Calculated properties

Crystal & Space group & Method & Mean spin polarisation of a current that phonons alone scatter [%] & Largest spin polarisation along any direction of a current that phonons alone scatter [%] & Size of the mean spin polarisation of a current that phonons alone scatter [%] & Phonon-limited resistivity at 300 K along the best direction [μΩ cm] \\
\hline
GdZn & Pm-3m & PBEsol & -44 & 44 & 44 & 31.01 \\